Simulation summary

When SrHfO3 (Pnma) is measured, the formation enthalpy is -426.26 kcal/mol (298 K). According to r²SCAN, orthorhombic perovskite strontium hafnium oxide in Pnma has a formation energy per atom of -3.7 eV/atom.
At the r²SCAN level, tetragonal AlAsS4 in I-4 shows a formation energy per atom of -0.5 eV/atom.